Calculated properties

Formula, Symmetry, Method, Result
K2Pt(CN)4Br2, P21/c, r²SCAN shifted to the HSE06 gap, threshold energy for direct absorption of 1 per micrometer 3.68 eV; computed absorption onset energy minus bandgap 0.48 eV; threshold energy for direct absorption of 10 per micrometer 4.44 eV; optical absorption coefficient for vertical transitions at a wavelength of 589 nm 0.00 per μm; photovoltaic efficiency limit of a 0.5 μm film from direct optical transitions 0.7 %
C12H12CdO6, C2/c, r²SCAN+rVV10 shifted to the HSE06 gap, threshold energy for direct absorption of 1 per micrometer 3.13 eV; computed absorption onset energy minus bandgap 0.01 eV; threshold energy for direct absorption of 10 per micrometer 3.18 eV; optical absorption coefficient for vertical transitions at a wavelength of 589 nm 0.00 per μm